{"compound": "non-crystalline Ni₅₀W₂₈B₂₂", "method": "r2SCAN meta-GGA", "remark": "a learned potential made the glass", "mass density (ρ) [g/cm^3]": 12.5}
{"compound": "Cu₂ZnGeSe₂S₂", "space_group": "Pmn2₁", "system": "Al atom occupying a Zn lattice site (Al_{Zn}), in the growth that favours it most", "method": "r2SCAN with HSE06 band edges", "remark": "further charges may be stable", "formation energy at the VBM for charge state +1 [eV]": 0.02}
{"compound": "MgLaPd₄In₂", "space_group": "R3̄m", "method": "mBEEF", "DOS near E_F (about ±0.2 eV) [states/eV per atom]": 0.430}
{"compound": "CaCoSi", "space_group": "P4/nmm", "method": "MACE-MPA-0 (machine-learned potential)", "remark": "doubtful: it relaxed to a cell whose proportions differ from the given one's by over 8%", "atomic volume [Å³/atom]": 18}
{"compound": "K₂LiMnH₆", "space_group": "P3̄m1", "method": "a test of r2SCAN's magnetic order (no splitting calculated)", "remark": "not an altermagnet", "average altermagnetic splitting ⟨ΔE⟩ from HSE06 [eV]": 0.000}
{"compound": "CaMg₄In₅", "space_group": "P4/mmm", "method": "r2SCAN meta-GGA", "average net Bader charge per Ca atom [e]": 1.31, "average net Bader charge per Mg atom [e]": 1.44, "average net Bader charge per In atom [e]": -1.41}
{"compound": "SrZn₂P₂ (101̄1) on a Cs₂HgO₂ (110) substrate", "method": "r2SCAN+rVV10", "work of separation [J/m^2]": 0.669, "shortest interfacial contact distance [Å]": 2.08, "interface dipole potential [eV]": 2.04}
{"compound": "YOs₂Ge₂", "space_group": "I4/mmm", "method": "PBEsol+SOC", "DOS near E_F (about ±0.2 eV) [states/eV per atom]": 0.669}